Calculations on Sc3GaN4 [Cmmm] with SevenNet-l3i5 (machine-learned potential) yield a volume of the unit cell of 179.5 Å³ and a number of atoms in the cell of 16. Calculations on Be4GeS6 [I-42d] with DFT-HSE06 yield a volume of the unit cell (Z = 4) of 712.8 Å³ and a volume per atom of 16.20 Å³. Calculations on Rb3Pd9Ge4Si2 [Cm] with DFT-r2SCAN yield a volume of the unit cell (72 atoms) of 1372 Å³. Calculations on Ir2TiAl4 [R-3m] with PET-OMAD-S (machine-learned potential) yield a volume of the unit cell (hexagonal axes, Z = 3) of 320.4 Å³ and a volume per atom of 15.26 Å³.